First-principles data

Cs2NaTlBr6 [Fm-3m] by r²SCAN → unit cell volume (Z = 4) 1440 Å³
copper aluminum oxide [I-42d] by N12 → unit-cell volume 172.0 Å³, number of formula units Z 4
Ga5AsSb4 [I-4m2] by GGA-PBEsol → cell volume V 558.7 Å³, number of formula units Z 2
SrFe2O6 [P-31m] by r2SCAN+U → volume of the unit cell (Z = 1) 111.7 Å³
LaCuSi [P63/mmc] by HSE06 → conventional cell volume (6 atoms) 129.5 Å³, volume per atom 21.58 Å³
Pt8In [I4/mmm] by HSE06 → unit-cell volume (18 atoms) 279.6 Å³, volume per atom 15.53 Å³
A15 Ti3Ir [Pm-3n] by r²SCAN → unit cell volume (8 atoms) 125.3 Å³, volume per atom 15.66 Å³
D022 NbAl3 [I4/mmm] by PBE+rVV10L → volume of the conventional unit cell (Z = 2) 127.3 Å³
MnP-type nickel germanide by PET-OMat-S (machine-learned potential) → cell volume V (Z = 4) 109.1 Å³, volume per atom 13.64 Å³
NaAl(TeO3)F2 [P21/c] by r²SCAN → unit cell volume 448.3 Å³, number of formula units Z 4
La3ZrN4 [P-1] by r²SCAN → unit cell volume 528.0 Å³, number of formula units Z 4
Hf2ZrTiSi4 [Pm] by r²SCAN → unit-cell volume (8 atoms) 132.7 Å³